DFT results

With rev-vdW-DF2, we obtain for N in Immm (remark: doubtful: two programs disagree under rev-vdW-DF2) a unit cell volume (4 atoms) of 87.31 Å³.

Calculations on zinc silicon nitride (ZnSiN₂) in R3m with MACE-MPA-0 (machine-learned potential) yield a volume of the unit cell (hexagonal axes, 12 atoms) of 130.3 Å³ and a volume per atom of 10.86 Å³.

With r2SCAN+U, we obtain for the copper chromium oxide Cu₂CrO₅ in I4₁/a a unit cell volume (Z = 4) of 364.8 Å³ and a volume per atom of 11.40 Å³.

With PET-OMAD-S (machine-learned potential), we obtain for Ga4Al3N7 in Imm2 a unit cell volume (Z = 2) of 307.9 Å³.

With HSE06, we obtain for the copper molybdenum oxide Cu₂MoO₄ in P4/nbm a volume of the unit cell of 268.2 Å³ and a number of formula units Z of 2.

With r²SCAN, we obtain for the Pd-Cu-Sn compound Pd₂CuSn in I4/mmm a cell volume (Z = 2) of 122.7 Å³ and a volume per atom of 15.34 Å³.

With r²SCAN, we obtain for the sodium gadolinium oxide Na₃GdO₃ in Pm3̄m a conventional cell volume (Z = 1) of 103.8 Å³.

Calculations on the Pd-Au compound Pd₂Au₃ in C2/m with PBEsol yield a unit cell volume (Z = 2) of 161.7 Å³.

Calculations on CaZnAsH in R3̄m with r²SCAN yield a unit-cell volume (hexagonal axes) of 426.7 Å³ and a number of formula units Z of 6.

Calculations on GeSi₃ in P3m1 with PET-MAD-S 1.6 (machine-learned potential) yield a unit cell volume of 166.1 Å³ and a number of formula units Z of 2.

Calculations on the Cd-Pt-Cu compound Cd₃Pt₄Cu in I4/mmm with BEEF-vdW yield a unit-cell volume (Z = 2) of 273.6 Å³.

With PBEsol, we obtain for InGaNBi in Pm a unit cell volume (Z = 2) of 169.9 Å³ and a volume per atom of 21.24 Å³.